Simulation summary

Cs2RbV3F12 in P-1 by r2SCAN+U → Curie temperature T_C 8.3 K, mean-field estimate of the ordering temperature 20 K, Θ_CW 19 K, magnon bandwidth W 11 meV, spin wave stiffness D 5.5 meV Å², micromagnetic exchange constant 0.04 pJ/m
Sc12Fe6Sn in Im-3 by r²SCAN → Curie temperature T_C 522 K, mean-field estimate of the ordering temperature 945 K, Θ_CW 945 K, magnon bandwidth W 611 meV